DFT results

According to DFT (r2SCAN), SnZnGe2O6 (R3) has a lattice constant a of 5.236 Å and a lattice constant c of 13.27 Å.